C15 yttrium dialuminide
functional: revPBE+D3
bulk modulus B0: 88 GPa
experiment: bulk modulus = 80 GPa